DFT results

Q: What does PBEsol+DMFT give for MnP₄Ru (No. 10)?
A: The linear specific heat coefficient γ is 20.430 mJ/(mol K²).

Q: What does PBEsol+DMFT give for RuTa₃ (No. 225)?
A: The linear specific heat coefficient γ is 5.496 mJ/(mol K²).